First-principles data

## Cu2MoO4(SeO3) in P21/c
r2SCAN+U+rVV10 results
copper 3d occupation number per atom: 9.2
band center ε_3d − E_VBM of occupied Cu states: -3.37 eV
molybdenum 4d occupation number per atom: 3.4
band center ε_4d − E_VBM of occupied Mo states: -4.52 eV
selenium 4p occupation number per atom: 2.1
band center ε_4p − E_VBM of occupied Se states: -4.92 eV

## Sc5Zr3 in Pmm2
r2SCAN results
scandium 3d occupation number per atom: 1.8
barycentre of the filled part of the Sc 3d band referenced to the Fermi energy: -0.91 eV
zirconium 4d occupation number per atom: 3.2
barycentre of the filled part of the Zr 4d band referenced to the Fermi energy: -1.22 eV

## Ba2Ag4CuGe3 in P-4m2, #115, (001) biaxial strain, ε = +0.5%
PET-OMAD-S (machine-learned potential) results
mean atomic volume: 21.9 Å3/atom

## MgMoO3 in Pnma, #62
r2SCAN+U results
bulk modulus: 196 GPa

## ZnSeO4 (zinc selenate) in I41/a, #88
r2SCAN+rVV10 results
lowest ω_opt(Γ) (< 0 if imaginary): 65.04 cm-1

## NpZr2F11 in Ibam, #72
r2SCAN+U results
energy above the ground-state hull: 20 meV per atom
density: 4.78 g/cm3

## CsHoSiS4 in P212121, #19, 600 K
r2SCAN+rVV10 results
κ-weighted median phonon group velocity for transport along the least conductive direction: 1.1 km/s
median τ_ph (heat carriers, lowest-κ direction): 6.4 ps

## amorphous La20Al20O60, Li_i center, site average
HSE06 results
remark: this method missed its lab check; a learned potential made the glass; only 1 of 6 sites gave a value
unrelaxed charge transition level from E_VBM, 0 → +1 in the 0 geometry: 3.56 eV
vertical transition level (0 → +1), depth below the conduction band minimum: 1.74 eV

## Pn-3m SiC2N4 (111) deposited on P63/mmc GaS (0001)
r2SCAN+rVV10 results
minimum distance across the interface d_min: 2.32 angstrom

## Ca2YPaSb4 in P2/m, #10
r2SCAN+rVV10 results
EFG V_zz (Y): 0.78 ×10²¹ V/m²
yttrium electric field gradient (EFG) asymmetry parameter: 0.75

## SrCoRuO5 in C2/c, #15, 99Ru Mössbauer parameters
r2SCAN results
Ru Mössbauer isomer shift with respect to ruthenium metal: 0.06 mm/s
quadrupole coupling eQV_zz at the Ru site: -0.25 mm/s
EFG V_zz (Ru): -3.19 ×10²¹ V/m²
ruthenium electric field gradient (EFG) asymmetry parameter: 0.28

## LaPO4 (lanthanum orthophosphate) in P21/c, #14
r2SCAN results
r.m.s. amplitude of vibration of oxygen parallel to the a axis at 298 K: 0.087 angstrom
O rms displacement from equilibrium along b, ⟨u_b²⟩^(1/2), at 298 K: 0.095 angstrom
rms displacement of O along c at 298 K: 0.090 angstrom

## TaZr3SnO10 in R3m, #160
r2SCAN results
density of states N(E) averaged over approximately E_F ± 0.4 eV: 0.132 states/eV per atom

## Ti2Sn3O10 in Cmm2, #35, (110) face
r2SCAN results
specific surface energy: 1.23 J/m^2

## SbTe in Imm2
r2SCAN+rVV10 results
calculated 1L band gap: 0.00 eV

## PtGe (platinum monogermanide) in P213, #198
HSE06 results
lowest ω_opt(Γ) (< 0 if imaginary): 31.66 cm-1